Calculated properties

compound & space group & method & result \\
\hline
GeN$_{4}$Zr$_{2}$ & Cmce, no. 64 & DFT-r2SCAN & density ρ 5.75 g/cm3; energy of cohesion 6.15 eV/atom \\
HgMgS$_{3}$Te$_{2}$Zn$_{3}$ & Cm, no. 8 & DFT-HSE06 & density ρ 5.125 g/cm3; mean nearest-neighbour (NN) spacing 2.453 Å; lattice constant a 13.70 Å; lattice constant b 4.144 Å; c 10.15 Å; lattice angle β of the conventional cell 119.7 ° \\